Computed values

Task: estimate the LAK result for hexagonal Cr2GaC (P6_3/mmc, no. 194).
Answer: formation energy 0.00 eV per atom

Task: estimate the r2SCAN+rVV10 with HSE06 band edges result for a v_Zn center in ZnTe (at the chemical potential limit most favorable to the defect) (remark: further charges may be stable).
Answer: formation energy with Fermi level at valence band top (charge +2) 2.20 eV, formation energy with Fermi level at valence band top (charge -1) 1.88 eV and formation energy with Fermi level at valence band top (charge -2) 2.54 eV

Task: estimate the HSE06 result for NaBaTaTcO6 (F-43m).
Answer: computed least direct gap 2.08 eV, density 7.04 g/cm³ and energy above competing phases 20 meV/atom

Q: What does HSE06 give for the (10-10) surface of D019 Fe3Ge (P63/mmc) (4.4 Å film)?
A: The computed band gap is 0.00 eV.